Calculated properties

an Al(110)/CsAu(110) stack was studied in r2SCAN+rVV10 (remark: this method failed a lab check: work of separation), where its work of separation equals 1.07 J m⁻².